Eu4As2O (I4/mmm) | r2SCAN+rVV10 | magnetization: 1.86 T | Fermi-level spin polarization: 97 %
monoclinic lead rhodium fluoride (Pb₂RhF₇) (P2₁/c, monoclinic) | r2SCAN | elastic stiffness C46: 1.2 GPa
amorphous ZTO (Sn:Zn = 66:34) | r2SCAN+rVV10 (remark: a learned potential made the glass) | glass-limit thermal conductivity at 300 K from Cahill's formula: 0.99 W/mK | Cahill–Pohl κ_min in the high-temperature limit: 1.1 W/mK | v_L: 5.38 km/s | transverse sound velocity: 2.76 km/s
SrUCl6 (R-3) | r2SCAN+U | Cl quadrupolar coupling constant C_Q (absolute value): 10.5 MHz | Cl NQR frequency ν_NQR (highest line): 5.33 MHz
Ti₃SiC₂ (0001) deposited on Ge (111) | r2SCAN+rVV10 (remark: this method failed a lab check: work of separation) | work per unit area to separate the interface into two free surfaces: 3.32 J m-2
orthorhombic intermetallic CaZn₁₀Al₂ (Fmmm, orthorhombic) | r2SCAN | L* value: 90 | CIELAB a*: -1 | color parameter b*: -1 | chroma (C*_ab): 1
PtGe (001) deposited on Hf₃AlN (001) | r2SCAN+rVV10 | work per unit area to separate the interface into two free surfaces: 3.31 J m-2 | minimum distance across the interface d_min: 2.43 angstrom | contact potential V_c: 0.73 eV
monoclinic C₁₈H₁₂N₂S₂ (C2, monoclinic) | r2SCAN+rVV10 | S quadrupolar coupling constant C_Q (absolute value): 33.7 MHz | S NQR frequency ν_NQR (highest line): 17.4 MHz
tetragonal titanium platinum aluminum antimonide (Ti₂Pt₂AlSb) (I4̄2d, tetragonal) | PET-OMat-S (machine-learned potential) | mean atomic volume: 19.1 Å³ per atom
orthorhombic manganese iron silicide (MnFeSi₅) (Cmcm, orthorhombic), compare: mixture | BEEF-vdW against the same mixture relaxed again | ΔE vs. competing-phase mixture (BEEF-vdW): 63 meV/atom
Sr2VN3 (Cmcm) | r2SCAN | elastic stiffness C44: 60.3 GPa | elastic stiffness C55: 45.9 GPa | elastic stiffness C66: 25.4 GPa
amorphous silicon potassium boron sodium oxide (K/(Si+K+B+Na) = 0.3, B/(Si+K+B+Na) = 0.13, Na/(Si+K+B+Na) = 0.07) | r2SCAN+rVV10 (remark: a learned potential made the glass; the cells have voids) | electronic dielectric constant: 2.20 | static permittivity ε_s: 5.56